Computed values

[DFT (r2SCAN)] BaGa2O4 (space group P6322): cell volume = 223.0 Å³, number of formula units Z = 2, volume per atom = 15.93 Å³